First-principles data

LaBS3 in Pna21 was studied in r2SCAN, where its average volume per atom equals 21.3 Å³/atom. Within HSE06+D3, a 2D sheet of orthorhombic Pd2S3 in Pmmn, orthorhombic (1 ML) is found to have a surface ionization energy of 5.72 eV.